Calculated properties

r²SCAN gives PdInBi in F4̄3m, No. 216 an electronic density of states N(EF) with SO coupling of 0.40 per eV per atom. r²SCAN gives Ca₂Pt₃GaAl₄ in P4̄m2, No. 115 an electronic density of states N(EF) with SO coupling of 0.43 per eV per atom. r²SCAN predicts that Ir2Al3 in P-3m1 has an electronic density of states N(EF) with SO coupling of 0.54 per eV per atom and an E_coh with spin-orbit coupling of 5.54 eV atom⁻¹. r²SCAN gives HfMn₄Ge₆ in Fmm2, No. 42 an electronic density of states N(EF) with SO coupling of 0.56 per eV per atom. r²SCAN gives YScPt₂ in P2₁/m, No. 11 an electronic density of states N(EF) with SO coupling of 0.51 per eV per atom and an E_coh with spin-orbit coupling of 5.86 eV atom⁻¹. r²SCAN gives LaInSn₆ in P4/mmm, No. 123 an electronic density of states N(EF) with SO coupling of 0.41 per eV per atom. r²SCAN predicts that Mg2Pd8Bi in Immm has an electronic density of states N(EF) with SO coupling of 0.34 per eV per atom. r²SCAN predicts that Ti₅CuSb₂ in I4/mcm, No. 140 has an electronic density of states N(EF) with SO coupling of 0.81 per eV per atom. r²SCAN gives NiPdCuSn in I4̄m2, No. 119 an electronic density of states N(EF) with SO coupling of 0.42 per eV per atom. r²SCAN gives Cu₄GaSn in Cmcm, No. 63 an electronic density of states N(EF) with SO coupling of 0.29 per eV per atom. r²SCAN predicts that ScHfC in Pmmn, No. 59 has an electronic density of states N(EF) with SO coupling of 0.62 per eV per atom and an E_coh with spin-orbit coupling of 6.57 eV atom⁻¹. r2SCAN+rVV10 gives Ba₂RhPtN in P4/mmm, No. 123 an electronic density of states N(EF) with SO coupling of 0.12 per eV per atom. r²SCAN gives Ag₃Au₄ in I4/mmm, No. 139 an electronic density of states N(EF) with SO coupling of 0.27 per eV per atom. r²SCAN predicts that Li2Hg8In3 in Cmmm has an electronic density of states N(EF) with SO coupling of 0.35 per eV per atom. r²SCAN predicts that Sr₂IrCu₃Ge₄ in P4̄m2, No. 115 has an electronic density of states N(EF) with SO coupling of 0.40 per eV per atom. r2SCAN+rVV10 predicts that Gd₆FeBi₂ in P6̄2m, No. 189 has an electronic density of states N(EF) with SO coupling of 0.65 per eV per atom. r²SCAN predicts that Na₄Pd₃PaO₈ in C2/m, No. 12 has an electronic density of states N(EF) with SO coupling of 0.07 per eV per atom. r2SCAN+rVV10 predicts that Ta₄BTe₈ in Pbam, No. 55 has an electronic density of states N(EF) with SO coupling of 0.26 per eV per atom. r²SCAN predicts that CrNi2Ir in Pmm2 has an electronic density of states N(EF) with SO coupling of 0.95 per eV per atom and an E_coh with spin-orbit coupling of 4.80 eV atom⁻¹. r²SCAN gives Ni4Sb3Se5 in R3 an electronic density of states N(EF) with SO coupling of 0.51 per eV per atom. r2SCAN+rVV10 predicts that La₅Si₅I₃ in C2/m, No. 12 has an electronic density of states N(EF) with SO coupling of 0.34 per eV per atom. r²SCAN gives ZrNi₅Pt₆ in Cmmm, No. 65 an electronic density of states N(EF) with SO coupling of 0.88 per eV per atom and an E_coh with spin-orbit coupling of 5.30 eV atom⁻¹. r²SCAN gives Ni₅Pd₂Pt₅ in C2/m, No. 12 an electronic density of states N(EF) with SO coupling of 1.13 per eV per atom. r²SCAN predicts that α-VIr has an electronic density of states N(EF) with SO coupling of 0.43 per eV per atom and an E_coh with spin-orbit coupling of 6.11 eV atom⁻¹. r²SCAN gives AgMgSn₂Se₄ in P2/m, No. 10 an electronic density of states N(EF) with SO coupling of 0.18 per eV per atom. r²SCAN predicts that Sc₃BSb in Pm3̄m, No. 221 has an electronic density of states N(EF) with SO coupling of 0.51 per eV per atom. r²SCAN predicts that YSnGe in Cmcm, No. 63 has an electronic density of states N(EF) with SO coupling of 0.40 per eV per atom. r2SCAN+U predicts that FeCrIrO₆ in P3̄1c, No. 163 has an electronic density of states N(EF) with SO coupling of 0.16 per eV per atom. r²SCAN gives Y₂Au₄Zn₃ in Cmce, No. 64 an electronic density of states N(EF) with SO coupling of 0.46 per eV per atom. r²SCAN predicts that TiRhPtCu in Pmmm, No. 47 has an electronic density of states N(EF) with SO coupling of 0.17 per eV per atom and an E_coh with spin-orbit coupling of 5.45 eV atom⁻¹. r2SCAN+U+rVV10 gives NiPd2I6 in C2/m an electronic density of states N(EF) with SO coupling of 0.11 per eV per atom. r2SCAN+rVV10 predicts that MnNb₃Te₆ in P6₃22, No. 182 has an electronic density of states N(EF) with SO coupling of 0.44 per eV per atom.